Simulation summary

Calculations on CsRb2K(TeO3)2 (P321) with HSE yield a calculated band gap of 4.65 eV.
Calculations on monoclinic BaLa5Bi6 (C2/m) with r2SCAN+rVV10 (remark: metallic, and in good metals electrons carry most of the heat) yield a ratio of bulk modulus to shear modulus of 2.18, a longitudinal speed of sound of 3.16 km/s, a shear wave velocity of 1.69 km/s, a mean sound velocity v_m of 1.88 km/s, a characteristic Debye temperature Θ of 168 K and a minimum phonon thermal conductivity of 0.32 W m-1 K-1.
Calculations on the (001) face of tetragonal ErTiGe (P4/nmm) (outermost layer Er, subsurface Ge) with r²SCAN (remark: 4f moments left out) yield a sphere-integrated magnetic moment of the topmost titanium atoms of 0.70 Bohr magnetons.
With r²SCAN, we obtain for LaPdAs2 (Cmcm) a σ_abs/V for a small spherical nanoparticle in water at λ = 400–700 nm of 17 μm²/μm³ and a σ_abs/V for a small spherical nanoparticle in water at λ = 700–1350 nm of 6.5 μm²/μm³.
Calculations on tetragonal NiPd3Al4 (P4/mmm) with r²SCAN yield a λ at the reflectance dip of 510 nm and a R at the reflectance dip of 27 %.
Calculations on rhombohedral Li4Mn3NbS8 (R-3m) with r²SCAN yield a volume of 16.9 A^3/atom.
Calculations on rhombohedral CoCr(BO3)2 (R-3) with r2SCAN+U yield a n(Co 3d) per atom summed over filled states of 7.1, an occupied Co 3d band centre relative to the VBM of -2.88 eV, a n(Cr 3d) per atom summed over filled states of 4.0, an occupied Cr 3d band centre relative to the VBM of -2.25 eV, a n(B 2p) per atom summed over filled states of 1.0 and an occupied B 2p band centre relative to the VBM of -5.63 eV.
Calculations on cubic Na8SiSb4 (Fd-3m) with r2SCAN+rVV10 yield an EFG V_zz (Si) of 0.00 ×10²¹ V/m², an EFG V_zz (Sb) of 32.3 ×10²¹ V/m², a η_Q(Sb) of 0.00, a magnitude of the Sb quadrupole coupling constant of 425 MHz and a highest pure quadrupole resonance frequency of antimony of 127 MHz.